DFT results

Within a fit to the RPA's screening (on r2SCAN's bands), ZnBeS2 in Pmc21 is found to have an inverse range of the screening of 1.31 Å⁻¹.
Na₃AsS₄ in I4̄3m, #217 was studied in a fit to the RPA's screening (on r2SCAN's bands), where its inverse range of the screening equals 1.19 Å⁻¹.
Within a fit to the RPA's screening (on r2SCAN's bands), LiAg₂IBr₂ in I4̄m2, #119 is found to have an inverse range of the screening of 1.18 Å⁻¹.
Cs₃LiAg₂Te₃ in P3m1, #156 was studied in a fit to the RPA's screening (on r2SCAN's bands), where its inverse range of the screening equals 1.10 Å⁻¹.
Within a fit to the RPA's screening (on r2SCAN's bands), Na₂SbAsSe₄ in C2, #5 is found to have an inverse range of the screening of 1.14 Å⁻¹.
Within a fit to the RPA's screening (on r2SCAN's bands), Ge₂P₂Se₆ in R3̄, #148 is found to have an inverse range of the screening of 1.20 Å⁻¹.
LiBH₄ in Cc, #9 was studied in a fit to the RPA's screening (on r2SCAN's bands), where its inverse range of the screening equals 1.23 Å⁻¹.
Within a fit to the RPA's screening (on r2SCAN's bands), K₂HgSnTe₄ in I4̄2m, #121 is found to have an inverse range of the screening of 1.14 Å⁻¹.
Li2CdGeSe4 in I-42m was studied in a fit to the RPA's screening (on r2SCAN's bands), where its inverse range of the screening equals 1.16 Å⁻¹.
LuGeCl7 in P-3 was studied in a fit to the RPA's screening (on r2SCAN's bands), where its inverse range of the screening equals 1.20 Å⁻¹.
Within a fit to the RPA's screening (on r2SCAN's bands), defect chalcopyrite CdAl2S4 in I-4 is found to have an inverse range of the screening of 1.24 Å⁻¹.
Within a fit to the RPA's screening (on r2SCAN's bands), Ba3GaSnH5 in R3m is found to have an inverse range of the screening of 1.12 Å⁻¹.
Within a fit to the RPA's screening (on r2SCAN's bands), Cd₄N₂Te in R3, #146 is found to have an inverse range of the screening of 1.10 Å⁻¹.
Within a fit to the RPA's screening (on r2SCAN's bands), Ba₂SiP₄ in I4̄2d, #122 is found to have an inverse range of the screening of 1.22 Å⁻¹.
AcTaO₄ in I4₁/a, #88 was studied in a fit to the RPA's screening (on r2SCAN's bands), where its inverse range of the screening equals 1.40 Å⁻¹.
ordered NaBr₀.₂Cl₀.₈ in I4/mmm, #139 was studied in a fit to the RPA's screening (on r2SCAN's bands), where its inverse range of the screening equals 1.23 Å⁻¹.